Computed values

When rhombohedral Mg3Rh2Ga2 (space group R-3m) is calculated with r2SCAN, the optical reflectivity R at 450 nm is 47 %, the optical reflectivity R at 550 nm is 52 %, the optical reflectivity R at 633 nm is 53 % and the optical reflectivity R at 650 nm is 54 %. When hexagonal Cu6AlSn (space group P-6m2) is calculated with r2SCAN, the optical reflectivity R at 450 nm is 52 %, the optical reflectivity R at 550 nm is 41 %, the optical reflectivity R at 633 nm is 68 % and the optical reflectivity R at 650 nm is 74 %. When HfCoGa5 (space group P4/mmm) is calculated with r2SCAN, the optical reflectivity R at 450 nm is 50 %, the optical reflectivity R at 550 nm is 47 %, the optical reflectivity R at 633 nm is 53 % and the optical reflectivity R at 650 nm is 54 %. When orthorhombic BaSrAu10 (space group Pmmm) is calculated with r2SCAN, the optical reflectivity R at 450 nm is 46 %, the optical reflectivity R at 550 nm is 58 %, the optical reflectivity R at 633 nm is 61 % and the optical reflectivity R at 650 nm is 61 %. When NiRu2B2 (space group P4/mbm) is calculated with r2SCAN, the optical reflectivity R at 450 nm is 62 %, the optical reflectivity R at 550 nm is 66 %, the optical reflectivity R at 633 nm is 67 % and the optical reflectivity R at 650 nm is 67 %. When orthorhombic Y2CoRhAl4 (space group Amm2) is calculated with r2SCAN, the optical reflectivity R at 450 nm is 52 %, the optical reflectivity R at 550 nm is 52 %, the optical reflectivity R at 633 nm is 53 % and the optical reflectivity R at 650 nm is 54 %. When tetragonal MnPdCu2 (space group P4/mmm) is calculated with r2SCAN, the optical reflectivity R at 450 nm is 59 %, the optical reflectivity R at 550 nm is 62 %, the optical reflectivity R at 633 nm is 57 % and the optical reflectivity R at 650 nm is 57 %. When hexagonal DyPdTl (space group P-62m) is calculated with r2SCAN, the optical reflectivity R at 450 nm is 45 %, the optical reflectivity R at 550 nm is 54 %, the optical reflectivity R at 633 nm is 50 % and the optical reflectivity R at 650 nm is 49 %. We ran r2SCAN on SrCu2InS4 (space group I-42m) and found that its optical reflectivity R at 450 nm is 25 %, its optical reflectivity R at 550 nm is 23 %, its optical reflectivity R at 633 nm is 23 % and its optical reflectivity R at 650 nm is 23 %. When hexagonal Sc3Ag3Ge2Si (space group P-62m) is calculated with r2SCAN, the optical reflectivity R at 450 nm is 48 %, the optical reflectivity R at 550 nm is 50 %, the optical reflectivity R at 633 nm is 48 % and the optical reflectivity R at 650 nm is 48 %. We ran r2SCAN on monoclinic SrPdZn11 (space group C2/m) and found that its optical reflectivity R at 450 nm is 68 %, its optical reflectivity R at 550 nm is 68 %, its optical reflectivity R at 633 nm is 72 % and its optical reflectivity R at 650 nm is 73 %. When HfNiPtGa (space group F-43m) is calculated with r2SCAN, the optical reflectivity R at 450 nm is 43 %, the optical reflectivity R at 550 nm is 45 %, the optical reflectivity R at 633 nm is 40 % and the optical reflectivity R at 650 nm is 39 %. When tetragonal MgCu5Zn2 (space group P4/mmm) is calculated with r2SCAN, the optical reflectivity R at 450 nm is 40 %, the optical reflectivity R at 550 nm is 78 %, the optical reflectivity R at 633 nm is 92 % and the optical reflectivity R at 650 nm is 93 %. When tetragonal Au2Zn (space group I4/mmm) is calculated with r2SCAN, the optical reflectivity R at 450 nm is 63 %, the optical reflectivity R at 550 nm is 78 %, the optical reflectivity R at 633 nm is 85 % and the optical reflectivity R at 650 nm is 86 %. When orthorhombic Ca3Pd3Au (space group Cmcm) is calculated with r2SCAN, the optical reflectivity R at 450 nm is 42 %, the optical reflectivity R at 550 nm is 52 %, the optical reflectivity R at 633 nm is 53 % and the optical reflectivity R at 650 nm is 53 %. We ran r2SCAN on ScHf2NiIr2Al3 (space group Amm2) and found that its optical reflectivity R at 450 nm is 53 %, its optical reflectivity R at 550 nm is 49 %, its optical reflectivity R at 633 nm is 51 % and its optical reflectivity R at 650 nm is 53 %.